[GAM] HgZnS2 (Cm), (010) surface, 3.9 Å film (remark: doubtful: it includes the strain energy of another functional's geometry): E_surf = 0.19 J/m^2
[r2SCAN+rVV10] B2AsP(110) slab (I-42d): E_surf = 2.04 J/m^2
[DFT (PBEsol)] Zr2TiC2(010) slab (C2/m), 9.3 Å thick film: E_surf = 1.80 J/m^2
[r2SCAN meta-GGA] Ni3Sn2(101) slab (Pnma), top layer NiSn, then 2 Ni: E_surf = 1.47 J/m^2